Simulation summary

[r2SCAN+rVV10] γ-TeO2 in P2_12_12_1: cell volume V (Z = 4) = 181.7 Å³
[r2SCAN0] Ba3SiO5 in I4/mcm: conventional cell volume = 592.9 Å³, number of atoms in the cell = 36